Simulation summary

compound, symmetry, functional, result
Zr6CoZn5, "Immm, orthorhombic", r2SCAN, nearest neighbours (Zr–Co) 2.82 Å; nearest neighbours (Zr–Zn) 2.85 Å
Hf2PdPt, "Pmn21, orthorhombic", r2SCAN, nearest neighbours (Hf–Pd) 2.73 Å; nearest neighbours (Hf–Pt) 2.77 Å
CoRh3Zn2, "P4/mmm, tetragonal", r2SCAN, nearest neighbours (Co–Rh) 2.55 Å; nearest neighbours (Rh–Zn) 2.58 Å
Fe5Al, Cmmm, r2SCAN, nearest neighbours (Fe–Fe) 2.46 Å; nearest neighbours (Fe–Al) 2.50 Å
Na2Pb3ThSe6, C2/m, r²SCAN+rVV10, nearest neighbours (Th–Se) 2.90 Å; nearest neighbours (Na–Se) 3.01 Å; nearest neighbours (Pb–Se) 3.02 Å
LiSrRhH6, "F-43m, cubic", r2SCAN, nearest neighbours (Rh–H) 1.65 Å; nearest neighbours (Li–H) 2.58 Å; nearest neighbours (Sr–H) 2.58 Å
Nb9Mo, "P21/m, monoclinic", r2SCAN, nearest neighbours (Nb–Mo) 2.77 Å; nearest neighbours (Nb–Nb) 2.81 Å
Rb2CaPuO6, "Fm-3m, cubic", r2SCAN, nearest neighbours (Pu–O) 1.97 Å; nearest neighbours (Ca–O) 2.35 Å; nearest neighbours (Rb–O) 3.06 Å
Ca3Mn2Si4O14, "C2/c, monoclinic", r²SCAN+U, nearest neighbours (Si–O) 1.60 Å; nearest neighbours (Mn–O) 1.86 Å; nearest neighbours (Ca–O) 2.29 Å
Ca2OTe, "P4/nmm, tetragonal", r2SCAN, nearest neighbours (Ca–O) 2.23 Å; nearest neighbours (Ca–Te) 3.19 Å
LuSI, "Pmmn, orthorhombic", r²SCAN+rVV10, nearest neighbours (Lu–S) 2.65 Å; nearest neighbours (Lu–I) 2.97 Å
K3Sc3HfS8, R-3m, r2SCAN, nearest neighbours (Hf–S) 2.57 Å; nearest neighbours (Sc–S) 2.59 Å; nearest neighbours (K–S) 3.15 Å